Calculated properties

zinc-blende ZnSe (F-43m), Cl–vacancy defect pair (Cl_Se–V_Se) / DFT (r2SCAN) (remark: the host may rearrange around Cl_Se–v_Se(0); the host may rearrange around Cl_Se–v_Se(-1)) / metastable charge-state transition level (0/-) referenced to the VBM: 1.53 eV
m-HfO2, In–Sr defect pair (In_Hf–Sr_Hf) / DFT (r2SCAN) (remark: the host may rearrange around In_Hf–Sr_Hf(0)) / metastable charge-state transition level (+/0) referenced to the VBM: -0.66 eV